Computed values

At the DFT (r2SCAN) level, InHf2TaO8 (space group I-42m) shows a net moment per formula unit of 0.00 μB.
According to HLE16, trigonal Br6 Cd1 Ni2 (space group P-31m) (remark: another spin order may be lower) has a magnetic moment per formula unit of 4.00 μB.
According to DFT (r2SCAN), tetragonal Al1 B2 Fe2 (space group I41/amd) has a total magnetic moment per formula unit of 3.0 μB.
According to DFT (r2SCAN), rhombohedral Fe3 Ir1 Sc2 (space group R-3m) has a total magnetic moment of 6.59 μB per formula unit.
According to DFT (r2SCAN), ThIr5 (space group P6/mmm) has a total magnetic moment of 0.00 μB per formula unit.
At the r²SCAN+U level, orthorhombic Al1 Ca1 Mn1 O4 (space group Pnma) shows a magnetic moment per formula unit of 0.00 μB.
According to r²SCAN+rVV10, vacancy-ordered double perovskite Rb2TiI6 has a total magnetic moment per formula unit of 0.00 μB.
According to r²SCAN+rVV10, monoclinic Bi4 K1 Pt1 Rh3 Sr1 (space group Pm) has a net magnetic moment of 0.00 μB per formula unit.
According to DFT-PBE, orthorhombic B1 Nb1 Ni1 (space group Cmcm) has a magnetic moment per formula unit of 0.00 μB.
At the r²SCAN+rVV10 level, monoclinic C6H6CuIN2O (space group P21/c) shows a total magnetic moment of 0.00 μB per formula unit.
According to rev-vdW-DF2, rhombohedral Al2 Mg1 Te4 (space group R-3m) has a net magnetic moment of 0.00 μB/formula unit.
According to DFT (r2SCAN), orthorhombic Ta1 W3 (space group Immm) has a magnetic moment of 0.00 μB/formula unit.
At the DFT (LDA) level, vanadium dioxide(R) shows a magnetic moment of 0.99 μB/formula unit.
According to r²SCAN+rVV10, ZnO (space group P4/nmm) has a total magnetic moment of 0.00 μB/formula unit.
At the r²SCAN+rVV10 level, FeOCl-type zirconium nitride bromide shows a net magnetic moment of 0.00 μB/formula unit.
According to DFT (r2SCAN), MoCrC2 (space group P-6m2) has a total spin moment of 0.00 μB/formula unit.